r²SCAN gives fluorite-type CoSi2 (-3% strain along the [001] axis, no transverse cell relaxation) a bulk resistivity × MFP, basal plane of 8.943 10⁻¹⁶ Ω m², a ρ0λ along c of 9.560 10⁻¹⁶ Ω m², an E_strain of 10.11 meV atom⁻¹ and a uniaxial normal stress (compression negative) of -8.967 GPa.

GGA-PBEsol gives D022-Ga3Ti (under biaxial strain of +0.5% in the (001) plane) a bulk resistivity × MFP, basal plane of 13.90 10⁻¹⁶ Ω m², a ρ0λ along c of 15.32 10⁻¹⁶ Ω m², an E_strain of 0.695 meV atom⁻¹ and a mean in-plane normal stress in the tension-positive convention of 1.324 GPa.

optB86b-vdW gives B1 ScS (+2.4% strain applied along the [001] axis) a bulk resistivity × MFP, basal plane of 8.363 10⁻¹⁶ Ω m² and a ρ0λ along c of 8.837 10⁻¹⁶ Ω m².

r²SCAN gives MgPd3 (space group I4/mmm) a bulk resistivity × MFP, basal plane of 16.18 10⁻¹⁶ Ω m² and a ρ0λ along c of 20.53 10⁻¹⁶ Ω m².

GGA-PBEsol predicts that B2 AuZn (space group Pm-3m) (-0.5% uniaxial strain along [111]) has a bulk resistivity × MFP, basal plane of 8.134 10⁻¹⁶ Ω m², a ρ0λ along c of 8.017 10⁻¹⁶ Ω m², an E_strain of 0.211 meV atom⁻¹ and a uniaxial normal stress (compression negative) of -0.879 GPa.

GGA-PBE gives ZnPt (space group P4/mmm) (lattice fixed to that of NiZn) a bulk resistivity × MFP, basal plane of 11.95 10⁻¹⁶ Ω m² and a ρ0λ along c of 6.844 10⁻¹⁶ Ω m².

r²SCAN gives beta-Sn (space group I41/amd) (under biaxial strain of +4.5% in the (001) plane) a bulk resistivity × MFP, basal plane of 7.924 10⁻¹⁶ Ω m², a ρ0λ along c of 9.758 10⁻¹⁶ Ω m², an E_strain of 30.91 meV atom⁻¹ and a mean in-plane normal stress in the tension-positive convention of 3.649 GPa.

r²SCAN predicts that B2 RuAl (space group Pm-3m) (-2.25% biaxial strain in the (111) plane) has a bulk resistivity × MFP, basal plane of 5.431 10⁻¹⁶ Ω m², a ρ0λ along c of 5.606 10⁻¹⁶ Ω m², an E_strain of 19.54 meV atom⁻¹ and a mean in-plane normal stress in the tension-positive convention of -10.75 GPa.